Simulation summary

DFT-PBEsol run on Sb3AsNb4O16 (P1) finished: unit cell volume (Z = 1) = 322.6 Å³
PET-OMAD-S (machine-learned potential) run on ZrNi2Si2 (I4/mmm) finished: cell volume (Z = 2) = 134.2 Å³
r2SCAN+U run on Mn2ScWO6 (P1) finished: volume of the unit cell (Z = 1) = 115.4 Å³
DFT-r2SCAN run on Pd8Cu2S (Immm) finished: volume of the conventional unit cell (22 atoms) = 321.2 Å³
Stillinger-Weber (force field) run on ordered Cd0.25Hg0.25Zn0.5Te (Cm) finished: unit cell volume (16 atoms) = 495.8 Å³
PET-OMat-S (machine-learned potential) run on Mg3Au (P-3c1) finished: volume of the unit cell = 488.1 Å³, number of formula units Z = 6
PET-OMat-S (machine-learned potential) run on InAl2P3 (P3m1) finished: cell volume = 135.6 Å³, number of formula units Z = 1
DFT-PBEsol run on Zr2TiMg3 (P4/mmm) finished: unit cell volume = 121.6 Å³, number of atoms in the cell = 6
rVV10 run on TaWSe3Te (P3m1) finished: unit cell volume = 140.6 Å³, number of formula units Z = 1, volume per atom = 23.43 Å³
BLYP run on orthorhombic CsPbBr3 (Pnma) finished: unit-cell volume = 895.2 Å³, number of formula units Z = 4, volume per atom = 44.76 Å³
DFT-PBE run on CsErZnSe3 (Cmcm) finished: volume of the unit cell (Z = 4) = 739.4 Å³
DFT-PBEsol run on Al2GaN2As (P3m1) finished: unit cell volume (Z = 1) = 82.33 Å³, volume per atom = 13.72 Å³
r2SCAN+rVV10 run on Tl3BiPu2S6 (C2/m) finished: cell volume = 646.1 Å³, number of formula units Z = 2, volume per atom = 26.92 Å³
DFT-r2SCAN run on Sc3InB4 (Pmmm) finished: unit-cell volume (Z = 1) = 103.1 Å³, volume per atom = 12.89 Å³
DFT-r2SCAN run on K2Ca(SO4)2 (R-3m) finished: unit cell volume (hexagonal axes, Z = 3) = 513.6 Å³
PET-OMat-S (machine-learned potential) run on Al3GaN2As2 (Fmm2) finished: unit cell volume = 522.1 Å³, number of formula units Z = 4